Simulation summary

[r2SCAN] Ag2IrO5 (space group C2/c): reflectance at 450 nm = 39 %, reflectance at 550 nm = 55 %, reflectance at 633 nm = 59 %, reflectance at 650 nm = 60 %
[r2SCAN] SrRhZn (space group P4/nmm): reflectance at 450 nm = 49 %, reflectance at 550 nm = 48 %, reflectance at 633 nm = 40 %, reflectance at 650 nm = 40 %